Computed values

Calculations on KLaTe2 (11-20)/BaO (100) with r2SCAN+rVV10 with HSE06 band edges yield a valence band offset ΔEv (positive if lower in BaO) of 1.45 eV and a conduction band offset ΔEc (positive if lower in BaO) of 0.18 eV.
Calculations on CaSc2O4 (100)/tetragonal ZrO2 (101) with r2SCAN+rVV10 with HSE06 band edges yield a valence band offset ΔEv (positive if lower in ZrO2) of 1.32 eV and a conduction band offset ΔEc (positive if lower in ZrO2) of 0.825 eV.
Calculations on KAs (001)/MgSb2O6 (100) with r2SCAN+rVV10 with HSE06 band edges yield a valence band offset ΔEv (positive if lower in MgSb2O6) of 3.30 eV and a conduction band offset ΔEc (positive if lower in MgSb2O6) of 1.38 eV.
Calculations on SrBi2Ta2O9 (100)/PbSb2O6 (10-12) with r2SCAN+rVV10 with HSE06 band edges yield a valence band offset ΔEv (positive if lower in PbSb2O6) of -1.08 eV and a conduction band offset ΔEc (positive if lower in PbSb2O6) of -0.55 eV.